Calculated properties

tetragonal CuGa2AsS2 (I-4m2), gallium on the copper site
functional: hybrid DFT (HSE06)
transition level above valence band (+2/+1): 1.10 eV
transition level below conduction band (+2/+1): 0.07 eV
transition level above valence band (+1/0): 1.15 eV
transition level below conduction band (+1/0): 0.02 eV

monoclinic SrGa2O4 (P21), nitrogen atom occupying an oxygen lattice site, Wyckoff site 2a, x = 0.43, y = 0.17, z = 0.26
functional: r2SCAN with HSE06 band edges
transition level above valence band (+1/0): 1.05 eV
transition level below conduction band (+1/0): 3.76 eV
transition level above valence band (0/-1): 2.70 eV
transition level below conduction band (0/-1): 2.10 eV

amorphous AlHfO (atomic ratio Al:Hf:O = 25:12.5:62.5), carbon atom occupying an aluminum site, averaged over sites
functional: DFT (r2SCAN)
remark: the same calculation in HSE06 failed its lab check; a learned potential made the glass
transition level above valence band (+1/0): 3.64 eV
transition level above valence band (0/-1): 2.25 eV
transition level above valence band (+1/-1): 2.95 eV

tetragonal MgHgSn2P4 (I-4), aluminum atom occupying a tin lattice site, 2b (0, 0, 0.5)
functional: r2SCAN+rVV10 with HSE06 band edges
transition level above valence band (0/-1): 0.03 eV
transition level below conduction band (0/-1): 1.32 eV